Computed values

Within r2SCAN+rVV10, ZnAl2Te4 [I-4] is found to have a me* in the ab plane of 0.52 m₀ and an electron effective mass along c of 0.28 m₀.

CsIrTeO6 [Imma] was studied in r2SCAN meta-GGA, where its effective electron mass in the a direction equals 0.54 m₀, its electron effective mass along c equals 1.3 m₀ and its electron effective mass me* along the b direction equals 3.1 m₀.

Within r2SCAN+rVV10, Rb3HoAc2Te6 [#12] is found to have an electron effective mass me* along the b direction of 0.45 m₀, an electron effective mass in a direction tilted 7 degrees from the a axis of 0.48 m₀ and an electron effective mass at 7° from c* of 0.68 m₀.

CuAuS4 [#13] was studied in r2SCAN meta-GGA, where its effective mass of electrons at an angle of 7° to the crystallographic c axis equals 0.25 m₀, its electron effective mass at 7° from the normal to the bc plane equals 0.64 m₀ and its electron effective mass me* along the b direction equals 0.80 m₀.

Within r2SCAN meta-GGA, CaCrH5 [#62] is found to have an effective electron mass in the a direction of 0.89 m₀ and an electron effective mass along c of 33 m₀.

Ca2In2O5 [Ima2] was studied in r2SCAN meta-GGA, where its effective electron mass in the a direction equals 0.35 m₀, its electron effective mass along c equals 0.35 m₀ and its electron effective mass me* along the b direction equals 0.40 m₀.

Within r2SCAN meta-GGA, CuAlGeSe4 [#82] is found to have a me* in the ab plane of 0.41 m₀ and an electron effective mass along c of 0.38 m₀.

NaPb2LaBr8 [#10] was studied in r2SCAN+rVV10, where its electron effective mass me* along the b direction equals 1.2 m₀, its effective mass of electrons at an angle of 3° to the crystallographic c axis equals 3.4 m₀ and its electron effective mass at 3° from the normal to the bc plane equals 12 m₀.

RbInMo2O8 [P-3m1] was studied in r2SCAN meta-GGA, where its me* in the ab plane equals 3.2 m₀ and its electron effective mass along c equals 46 m₀.

C14H20MnN2O14 [#2] was studied in r2SCAN+U+rVV10, where its electron effective mass at 5° from the normal to the bc plane equals 6.6 m₀.

antimony oxysulfide [#129] was studied in r2SCAN+rVV10, where its me* in the ab plane equals 0.16 m₀ and its electron effective mass along c equals 4.9 m₀.

Within r2SCAN+U, Y2NiCoO6 [#148] is found to have a me* in the ab plane of 1.7 m₀ and an electron effective mass along c of 0.91 m₀.

Within r2SCAN+rVV10, KNa2PSe4 [#114] is found to have a me* in the ab plane of 0.67 m₀ and an electron effective mass along c of 0.52 m₀.

CsAgCaBr4 [#11] was studied in r2SCAN+rVV10, where its electron effective mass at 14° from c* equals 0.37 m₀, its electron effective mass me* along the b direction equals 0.39 m₀ and its electron effective mass in a direction tilted 14 degrees from the a axis equals 0.43 m₀.

Within r2SCAN meta-GGA, ilmenite CdTiO3 [R-3] is found to have a me* in the ab plane of 3.8 m₀ and an electron effective mass along c of 1.3 m₀.

Ag2RuF6 [#12] was studied in r2SCAN meta-GGA, where its electron effective mass at 14° from c* equals 26 m₀ and its electron effective mass me* along the b direction equals 29 m₀.